First-principles data

Q: What does Boltzmann equation in PET-MAD, on a structure that the potential relaxed and DFT didn't, with In's mass set to 69.7 give for InAlO3 (space group P63/mmc) (temperature: 300, grain: 20, mass of: In, mass: 69.7)?
A: The mean LTC at 300 K and 20 nm grain size from BTE calculations with a machine-learned force field after changing the mass of one element is 10.13 W m⁻¹ K⁻¹.